[r²SCAN + spin-orbit coupling] kyawthuite (BiSbO4) in #15, hole transport: S (600 K, doping 1e+18 cm⁻³) = 757 μV K⁻¹, S (600 K, doping 1e+19 cm⁻³) = 558 μV K⁻¹, S (600 K, doping 1e+20 cm⁻³) = 362 μV K⁻¹, S (600 K, doping 1e+21 cm⁻³) = 180 μV K⁻¹
[HSE06 + spin-orbit coupling] BaYCuSe3 in Cmcm, electrons: S (600 K, doping 1e+18 cm⁻³) = -509 μV K⁻¹, S (600 K, doping 1e+19 cm⁻³) = -313 μV K⁻¹, S (600 K, doping 1e+20 cm⁻³) = -135 μV K⁻¹
[r²SCAN + spin-orbit coupling] Tl3V5O14 in #157, hole transport: S (600 K, doping 1e+18 cm⁻³) = 749 μV K⁻¹, S (600 K, doping 1e+19 cm⁻³) = 551 μV K⁻¹, S (600 K, doping 1e+20 cm⁻³) = 352 μV K⁻¹, S (600 K, doping 1e+21 cm⁻³) = 150 μV K⁻¹